Calculations on Cl on O's site in Lu2O3 [Ia-3] with HSE06 hybrid DFT yield a (0/+) defect level above the top of the valence band of 4.86 eV, a (0/+) defect level below the bottom of the conduction band of 0.50 eV, a (−/0) defect level above the top of the valence band of 5.28 eV and a (−/0) defect level below the bottom of the conduction band of 0.07 eV.
With HSE06 hybrid DFT, we obtain for Ge on Y's site next to N on O's site in cubic Y2O3 [Ia-3] (remark: some electrons of Ge_Y–N_O(-3) may be the host's own) a (3−/2−) defect level above the top of the valence band of 5.49 eV and a (3−/2−) defect level below the bottom of the conduction band of 0.17 eV.
Calculations on Cr on Sn's site in Ti3Sn7O20 [Cmmm] (site 4l at 0 0.5 0.1) with HSE06 hybrid DFT yield a (0/+) defect level above the top of the valence band of 0.59 eV, a (0/+) defect level below the bottom of the conduction band of 3.12 eV, a (−/0) defect level above the top of the valence band of 1.24 eV and a (−/0) defect level below the bottom of the conduction band of 2.46 eV.
With DD-RSH-CAM, we obtain for substitutional W on the Ta site (W_Ta) in MgTa2O6 [Pbcn] a (3−/2−) defect level above the top of the valence band of 6.38 eV and a (3−/2−) defect level below the bottom of the conduction band of 0.75 eV.
With r2SCAN with HSE06 band edges, we obtain for the Al self-interstitial (Al_i) in defect chalcopyrite ZnAl2Se4 a (+/3+) defect level above the top of the valence band of 1.98 eV, a (+/3+) defect level below the bottom of the conduction band of 1.31 eV, a (0/+) defect level above the top of the valence band of 3.25 eV and a (0/+) defect level below the bottom of the conduction band of 0.04 eV.
Calculations on interstitial Ta in ZnTa2O6 [Pbcn] with r2SCAN with HSE06 band edges (remark: further charges may be stable) yield a (0/+) defect level above the top of the valence band of 4.26 eV, a (0/+) defect level below the bottom of the conduction band of 0.39 eV, a (−/0) defect level above the top of the valence band of 4.34 eV and a (−/0) defect level below the bottom of the conduction band of 0.31 eV.
With r2SCAN with HSE06 band edges, we obtain for a missing O atom (v_O) in ordered Ga0.5Al1.5O3 [P-1] (Wyckoff 2i, at 0.12 0.83 0.67 in direct coordinates) (remark: further charges may be stable) a (0/2+) defect level above the top of the valence band of 2.79 eV and a (0/2+) defect level below the bottom of the conduction band of 2.98 eV.
With HSE06 hybrid DFT, we obtain for C in an interstitial position (C_i) in amorphous O66.67Zr33.33 (average over sites) (remark: this method failed its lab check; a learned potential made the glass) a (2−/−) defect level above the top of the valence band of 3.56 eV, a (2−/−) defect level below the bottom of the conduction band of 1.65 eV, a (3−/2−) defect level above the top of the valence band of 4.78 eV, a (3−/2−) defect level below the bottom of the conduction band of 0.43 eV, a (4−/3−) defect level above the top of the valence band of 3.32 eV and a (4−/3−) defect level below the bottom of the conduction band of 1.89 eV.
With HSE06 hybrid DFT, we obtain for O on the N site (O_N) in BaSi6ON8 [Imm2] (multiplicity 4, Wyckoff letter c, fractional position 0.23, 0, 0.44) a (−/+) defect level above the top of the valence band of 4.68 eV and a (−/+) defect level below the bottom of the conduction band of 0.94 eV.
With r2SCAN with HSE06 band edges, we obtain for substitutional F on the O site (F_O) in monoclinic YNbO4 (8f (0.16, 0.29, 0.66)) (remark: further charges may be stable) a (0/+) defect level above the top of the valence band of 4.08 eV and a (−/0) defect level above the top of the valence band of 4.58 eV.
With r2SCAN with HSE06 band edges, we obtain for Cl on O's site in BiZnO3 [R3] (site 9b at 0.01 0.31 0.88) (remark: further charges may be stable) a (−/+) defect level above the top of the valence band of 0.96 eV and a (−/+) defect level below the bottom of the conduction band of 0.51 eV.
With DD-RSH-CAM, we obtain for Li in an interstitial position (Li_i) in Au2(Se2O5)(SeO3)2 [C2/c] (remark: further charges may be stable) a (0/+) defect level above the top of the valence band of 2.51 eV and a (0/+) defect level below the bottom of the conduction band of 1.72 eV.